1. Cd$_{2}$Al$_{2}$Te$_{5}$ in C2, #5: r2SCAN net magnetic moment 0.00 μB/atom
2. sinoite (Si$_{2}$N$_{2}$O), +3% [010] uniaxial strain, lateral dimensions fixed: HSE06@PBE computed band gap 6.23 eV
3. Cs$_{2}$Mg$_{3}$S$_{4}$ in C222, #21: HSE06 computed least direct gap 4.32 eV, density 3.04 g/cm³, energy above competing phases 44 meV/atom
4. MgO defect geometry 378950 (atoms added: 2 B and 1 C, atoms removed: 1 Mg, net charge: −2): PBEsol energy from the start -0.20 eV